Computed values

formula  symmetry  theory  result
Cr₃Pt₄  #139  PET-OMat-S (machine-learned potential)  conventional cell volume 195.7 Å³; number of atoms in the cell 14
Li₃GeS₂  #166  r2SCAN meta-GGA  volume of the conventional unit cell (hexagonal axes, Z = 6) 640.4 Å³
Mg₆AlSn  #38  BLYP  unit cell volume 367.8 Å³; number of formula units Z 2
Nb7Ru  Im-3m  HISS  unit-cell volume (Z = 2) 273.4 Å³
ZnGaAlS₄  #82  HSE06 hybrid DFT  volume of the unit cell 296.6 Å³; number of atoms in the cell 14; volume per atom 21.18 Å³
TbGaAs  #187  MACE-MPA-0 (machine-learned potential)  unit cell volume 63.56 Å³; number of formula units Z 1
TiSn₃S₆Te₂  #156  HSE06+D3(BJ)  unit cell volume (Z = 1) 272.6 Å³
C₅FeSe₅  #15  rVV10  unit cell volume 1069 Å³; number of formula units Z 4